DFT results

| Compound | Space group | Theory | Result |
|---|---|---|---|
| NaGaAs | C2/m | DFT-PBEsol | unit-cell volume (Z = 4) 276.2 Å³; volume per atom 23.01 Å³ |
| CaPtAl | Pbcm | DFT-PBEsol | unit-cell volume 244.4 Å³; number of formula units Z 4; volume per atom 20.37 Å³ |
| MgWO4 | C2/m | DFT-PBE | unit-cell volume (Z = 4) 478.1 Å³ |
| Ca4Bi3 | I-43d | DFT-r2SCAN | unit-cell volume (Z = 4) 897.7 Å³ |
| BaCa3Te4 | Cmmm | BLYP | unit-cell volume 593.5 Å³; number of formula units Z 2 |
| WNb3C2N2 | P3m1 | DFT-r2SCAN | unit-cell volume (8 atoms) 87.44 Å³ |
| MoCrAl2Ge2 | P3112 | DFT-r2SCAN | unit-cell volume (Z = 3) 263.5 Å³ |
| Ti2Al5 | C2/m | DFT-PBEsol | unit-cell volume 221.0 Å³; number of atoms in the cell 14 |
| TlPb2O2Br | Cmcm | HSE06+D3 | unit-cell volume 649.7 Å³; number of atoms in the cell 24 |
| BeAl2SiO6 | P-1 | r²SCAN+rVV10 | unit-cell volume 190.4 Å³; number of formula units Z 2 |
| Al5In3P2As2Sb4 | Cm | DFT-PBEsol | unit-cell volume 864.0 Å³; number of atoms in the cell 32; volume per atom 27.00 Å³ |
| RbNbF6 | Cmcm | DFT-PBE | unit-cell volume 986.9 Å³; number of formula units Z 4 |
| MgCdZnTe3 | C2 | PET-OMat-S (machine-learned potential) | unit-cell volume 400.9 Å³; number of atoms in the cell 12; volume per atom 33.41 Å³ |
| LuSc3N4 | P4/mmm | DFT (LDA) | unit-cell volume 90.44 Å³; number of atoms in the cell 8; volume per atom 11.30 Å³ |
| Au3Al | P4/mmm | vdW-DF-cx | unit-cell volume (Z = 1) 66.52 Å³ |
| HfZrSn2S4Se4 | C2/m | r²SCAN+rVV10 | unit-cell volume (24 atoms) 588.3 Å³ |